Calculated properties

We ran r²SCAN on Ta4GaSiC2 in P-6m2 and found that its abs. cross section per particle volume (small sphere in water, 400–700 nm) is 14 μm²/μm³ and its abs. cross section per particle volume (small sphere in water, 700–1350 nm) is 4.5 μm²/μm³.
When N on O's site in Sr6Pd5O15 in C2 (site 2b at 0 0.32 0.5, in equilibrium with the phases into which the crystal would decompose) is calculated with r2SCAN with HSE06 band edges, the defect formation energy at the valence band maximum (q = +1) is 4.34 eV, the defect formation energy at the valence band maximum (q = 0) is 4.35 eV and the defect formation energy at the valence band maximum (q = -1) is 5.64 eV.
When CuMn5Te8 in F-43m is calculated with r2SCAN+rVV10 (remark: metallic, and in good metals electrons carry most of the heat), the B/G is 3.87, the longitudinal elastic wave velocity (v_l) is 3.48 km s⁻¹, the transverse acoustic velocity is 1.53 km s⁻¹, the Debye-averaged speed of sound is 1.72 km s⁻¹, the θ_Debye is 172 K and the κ_ph,min is 0.41 W/(m K).
We ran r²SCAN on niobium digermanide in Fddd and found that its EFG V_zz (Nb) is 4.98 ×10²¹ V/m², its EFG asymmetry parameter η at the Nb site is 0.26, its magnitude of the Nb quadrupole coupling constant is 38.5 MHz, its frequency of the uppermost Nb NQR line is 6.38 MHz, its EFG V_zz (Ge) is -11.5 ×10²¹ V/m² and its EFG asymmetry parameter η at the Ge site is 0.21.
When Na2TlMnCl6 in R3 is calculated with r2SCAN+U+rVV10, the CBM effective mass is 2.30 m_e.
When Bi3Te4O10Cl5 in C2/m is calculated with r2SCAN+rVV10 shifted to the HSE06 gap, the n at 589 nm along the indicatrix axis 45° from the crystallographic c axis is 2.22, the n (λ = 589 nm, E at 37° to a) is 2.38 and the index of refraction along b at a wavelength of 589 nm is 2.38.
We ran r²SCAN on Sr2Cu(BO3)2 in C2/m and found that its hole mass along the b-axis is 3.6 m_e and its valence-band hole effective mass at an angle of 4° to the reciprocal axis c* is 16 m_e.
When MgZnPbSnS4 in P2/m is calculated with PBEsol, the arithmetic mean of the Voigt and Reuss shear moduli is 30.04 GPa, the Hill-averaged Young's modulus is 79.12 GPa, the maximum zone-centre phonon frequency ω_max of the modelled cell is 259.7 1/cm, the Poisson's ratio (Voigt–Reuss–Hill average) is 0.317, the longitudinal sound velocity v_l (polycrystalline) is 4.521 km s⁻¹ and the transverse elastic wave velocity in the polycrystal is 2.341 km s⁻¹.